With r²SCAN+rVV10, we obtain for NdHoH2Cl4 in #187 an electron band mass of 3.60 m0.
Calculations on Zr vacancy in monoclinic ZrO2 in P21/c with r²SCAN with HSE06 band edges yield a number of unpaired electrons in the -2 charge state of 0.00 and a number of unpaired electrons in the -4 charge state of 0.00.
Calculations on non-crystalline SnInOx (Sn:In = 56:44) with r²SCAN+rVV10 (remark: a learned potential made the glass; this method failed its lab check; its conductivities tend to be low) yield a κ at 300 K in the Allen-Feldman model of 0.796 W m-1 K-1 and a Dth at 300 K of 0.323 mm²/s.
With r2SCAN meta-GGA, we obtain for GdNi9In2 in #127 (remark: metallic, and in good metals electrons carry most of the heat) a bulk-to-shear modulus ratio of 2.26, a compressional wave velocity of 5.12 km s⁻¹, a shear wave velocity of 2.70 km s⁻¹, a vm of 3.02 km s⁻¹, a Debye temperature TD of 378 K and a minimum lattice thermal conductivity of 1.0 W m-1 K-1.
With r2SCAN meta-GGA, we obtain for Ba9Sr4Ca2 in #164 a mean Bader effective charge QB of Ba of 0.27 e, a mean Bader effective charge QB of Sr of -0.07 e and a mean Bader effective charge QB of Ca of -1.07 e.
Calculations on interstitial Co in wurtzite AlN in P63mc with HSE06 hybrid DFT yield an E_ZPL (electron capture, initial charge +2) of 4.19 eV, a lattice reorganization energy λ (e⁻ capture, initial q = +2) of 0.72 eV, an average vibrational quantum for electron capture by a centre of charge +2 of 89 meV, a lower bound on the Huang–Rhys factor S for electron capture in charge state +2 of 8.0, a classical activation energy for non-radiative electron capture by a centre of charge +2 of 4.22 eV and a PL peak position for radiative electron capture by the +2 charge state of 3.48 eV.
With r2SCAN meta-GGA, we obtain for Ag6(PF6)F6 in #148 an arithmetic mean of the phonon frequencies of 241 1/cm, a θD (from mean phonon frequency) of 462 K, a largest frequency gap in the phonon band structure of 174 1/cm, a ZPE of 44.8 meV per atom and an isochoric specific heat capacity (298 K) of 0.447 J/(g K).
Calculations on the (110) surface of Pt8Al21 in #88 (Al-terminated, with Al and PtAl beneath) with r2SCAN meta-GGA yield a vacuum work function of 4.31 eV.